First-principles data

r2SCAN with HSE06's shift run on non-crystalline Ti-Hf-O (cation ratio Ti:Hf = 51:49) (remark: a learned potential made the glass) finished: computed Tauc optical gap = 4.22 eV, refractive index at 633 nm = 2.242